Computed values

magnesium orthophosphate-III
functional: r²SCAN
formation energy: -2.84 eV per atom
observed: Mg3(PO4)2 (P21/c): formation enthalpy = -3780.7 kJ/mol (298 K)

ZrPbTl3Te4I in C2/c
functional: r²SCAN+rVV10
bulk modulus: 26 GPa

W5Ta in C2/m
functional: r²SCAN
elastic constant (C11): 503 GPa
elastic constant (C12): 192 GPa
elastic constant (C13): 204 GPa
elastic constant (C22): 517 GPa
elastic constant (C23): 193 GPa
elastic constant (C33): 502 GPa

La2CuAu3Si4 in P-4m2
functional: r²SCAN
nearest neighbours (Au–Si): 2.51 Å
nearest neighbours (Cu–Si): 2.52 Å
nearest neighbours (La–Si): 3.30 Å

IrPdF6 in P-31c
functional: r²SCAN
energy above hull: 5 meV/atom
cohesive energy: 3.64 eV/atom
density: 6.63 g/cm³
formation energy with spin-orbit coupling: -1.607 eV/atom

PtFeKO4 in Pnma
functional: r²SCAN+U
largest atomic moment: 3.85 μB
magnetisation: 0.00 T
lead of parallel spins over the best other order: -27 meV per magnetic atom

CdNa2Cl4 in Pbam, negative charge carriers (e⁻)
functional: r²SCAN + spin-orbit coupling
Seebeck coefficient at 300 K (doping 1e+18 per cm³): -387 μV/K
Seebeck coefficient at 300 K (doping 1e+19 per cm³): -198 μV/K
Seebeck coefficient at 300 K (doping 1e+20 per cm³): -61 μV/K

Sn3IrCa3 in C2/m
functional: r²SCAN
resistivity times mean free path along worst axis: 84.4 ×10⁻¹⁶ Ω m²